Calculated properties

Within r2SCAN, 119Sn Mössbauer spectroscopy of SnTi2ScC in P4/mmm is found to have a Sn IS vs. CaSnO3 or SnO2 of 1.59 mm/s, a QS(Sn) of -0.35 mm/s and a tin electric field gradient (V_zz) of 4.21 ×10²¹ V/m².

The 119Sn Mössbauer spectrum of ScCoPdSn in F-43m was studied in r2SCAN, where its Sn IS vs. CaSnO3 or SnO2 equals 1.33 mm/s, its QS(Sn) equals -0.03 mm/s, its tin electric field gradient (V_zz) equals 0.30 ×10²¹ V/m² and its electric field gradient asymmetry η at the tin nucleus equals 0.00.

Within r2SCAN+rVV10, the 119Sn Mössbauer spectrum of BaGa2SnSe6 in C2/c is found to have a Sn IS vs. CaSnO3 or SnO2 of 1.68 mm/s, a QS(Sn) of -1.18 mm/s, a tin electric field gradient (V_zz) of 14.2 ×10²¹ V/m² and an electric field gradient asymmetry η at the tin nucleus of 0.10.

Within r2SCAN, the 119Sn Mössbauer spectrum of ScPd8Sn2 in Immm is found to have a Sn IS vs. CaSnO3 or SnO2 of 1.58 mm/s, a QS(Sn) of 0.41 mm/s, a tin electric field gradient (V_zz) of 4.30 ×10²¹ V/m² and an electric field gradient asymmetry η at the tin nucleus of 0.99.

Within r2SCAN, the 119Sn Mössbauer spectrum of SrMg2Ag2Sn2 in R-3m is found to have a Sn IS vs. CaSnO3 or SnO2 of 1.89 mm/s, a QS(Sn) of 0.11 mm/s, a tin electric field gradient (V_zz) of -1.34 ×10²¹ V/m² and an electric field gradient asymmetry η at the tin nucleus of 0.00.

Within r2SCAN, 119Sn Mössbauer spectroscopy of SnGaZr4N2 in P-6m2 is found to have a Sn IS vs. CaSnO3 or SnO2 of 2.01 mm/s, a QS(Sn) of 2.30 mm/s, a tin electric field gradient (V_zz) of -27.7 ×10²¹ V/m² and an electric field gradient asymmetry η at the tin nucleus of 0.00.

Within r2SCAN+rVV10, the 119Sn Mössbauer spectrum of Mg5SnCl12 in C2/m is found to have a Sn IS vs. CaSnO3 or SnO2 of 4.43 mm/s, a QS(Sn) of -0.28 mm/s, a tin electric field gradient (V_zz) of 3.36 ×10²¹ V/m² and an electric field gradient asymmetry η at the tin nucleus of 0.01.

119Sn Mössbauer spectroscopy of SnRb2F8 in C2/m was studied in r2SCAN, where its Sn IS vs. CaSnO3 or SnO2 equals -0.24 mm/s, its QS(Sn) equals -0.27 mm/s, its tin electric field gradient (V_zz) equals 3.17 ×10²¹ V/m² and its electric field gradient asymmetry η at the tin nucleus equals 0.23.

119Sn Mössbauer spectroscopy of SnAu5Mg4 in P4/mmm was studied in r2SCAN, where its Sn IS vs. CaSnO3 or SnO2 equals 2.73 mm/s, its QS(Sn) equals 0.18 mm/s, its tin electric field gradient (V_zz) equals -2.18 ×10²¹ V/m² and its electric field gradient asymmetry η at the tin nucleus equals 0.00.

Within r2SCAN, 119Sn Mössbauer spectroscopy of SnPd2Y2 in Cmmm is found to have a Sn IS vs. CaSnO3 or SnO2 of 1.81 mm/s, a QS(Sn) of -1.42 mm/s, a tin electric field gradient (V_zz) of 16.9 ×10²¹ V/m² and an electric field gradient asymmetry η at the tin nucleus of 0.25.

Within r2SCAN, 119Sn Mössbauer spectroscopy of SnZn8Au6 in R-3 is found to have a Sn IS vs. CaSnO3 or SnO2 of 1.94 mm/s, a QS(Sn) of -1.18 mm/s, a tin electric field gradient (V_zz) of 14.2 ×10²¹ V/m² and an electric field gradient asymmetry η at the tin nucleus of 0.00.